r2SCAN predicts that In3PAsSb (#8) has a formation energy of -0.3 eV per atom.
r2SCAN predicts that Fe6AlSn (#123) has a formation energy of 0.0 eV per atom.
r²SCAN+U predicts that Mg2UMoO6 (#146) has a formation energy of -2.9 eV per atom.
r²SCAN+D3(BJ) gives C8H10S4 (#4) a formation energy of -0.1 eV per atom.
r²SCAN+rVV10 gives inverse spinel nickel ferrite (#91) a formation energy of -1.6 eV per atom. Measurements on NiFe2O4 (cubic, Fd-3m) find a formation enthalpy of -1077 kJ/mol.
PET-OMat-S (machine-learned potential) gives CaPtAl2 (R3m) a formation energy of -0.8 eV per atom.
SCAN gives lithium hexafluorostannate (#149) (remark: doubtful: it includes the strain energy of another functional's geometry) a formation energy of -2.9 eV per atom.
r2SCAN predicts that LiVN2 (#122) has a formation energy of -1.0 eV per atom.
r²SCAN+U predicts that YCrNbO6 (P4/nmm) has a formation energy of -2.7 eV per atom.
r2SCAN gives Ca6La6NiGe11 (#11) a formation energy of -0.8 eV per atom.
r²SCAN+U predicts that SrMn3O6 (#9) has a formation energy of -2.2 eV per atom.
r2SCAN gives FeGe2SeTe2 (#71) (remark: not the ground state) a formation energy of 0.1 eV per atom.
r2SCAN predicts that SrNiC2 (Amm2) has a formation energy of -0.2 eV per atom.
PET-MAD-S 1.6 (machine-learned potential) gives Fr2KYCl6 (#225) a formation energy of -2.5 eV per atom.
r2SCAN predicts that SrTh(PO4)2 (#5) has a formation energy of -3.2 eV per atom.
r2SCAN predicts that Sc2BiAs (#194) has a formation energy of -1.2 eV per atom.
r2SCAN predicts that TlBa2TaO6 (I4/m) has a formation energy of -2.7 eV per atom.
r2SCAN gives NaCl-type thorium monocarbide a formation energy of -0.4 eV per atom. Experimentally, it has a formation enthalpy of -125.5 kJ/mol (cubic, 298 K).
r2SCAN gives Sr5Si2Bi (#140) a formation energy of -0.7 eV per atom.
r2SCAN gives ScMnCl5 (#15) a formation energy of -2.0 eV per atom.
rev-vdW-DF2 gives rutile MnF2 (P42/mnm) a formation energy of -2.4 eV per atom. As measured, MnF2 (P42/mnm) has a formation enthalpy of -2.77 eV/atom (298 K).
r²SCAN+rVV10 predicts that Cs2C2O4 (Pbam) has a formation energy of -1.7 eV per atom.
r²SCAN+rVV10 predicts that Mg3In2F8 (#12) has a formation energy of -3.2 eV per atom.
r²SCAN+U gives NiNb2O6 (P42/mnm) a formation energy of -2.6 eV per atom.
LDA gives CaInAlTe4 (P4/nbm) (remark: doubtful: it includes the strain energy of another functional's geometry) a formation energy of -0.7 eV per atom.
r2SCAN predicts that Cr3SnN (#115) has a formation energy of -0.2 eV per atom.
r2SCAN gives SrBiCuS3 (Pnma) a formation energy of -1.1 eV per atom.
r2SCAN predicts that Ti2TaZnC (#123) has a formation energy of -0.4 eV per atom.
MACE-MPA-0 (machine-learned potential) predicts that cubic double perovskite ScPb2TaO6 has a formation energy of -2.5 eV per atom.
vdW-DF3-opt2 predicts that AgTaO3 (R3c) has a formation energy of -2.2 eV per atom.
PET-OMat-S+D3(BJ) (machine-learned potential) predicts that ZrSn3Se8 (#164) has a formation energy of -0.6 eV per atom.
vdW-DF3-opt2 predicts that RbPb2Cl5 (#14) has a formation energy of -1.6 eV per atom.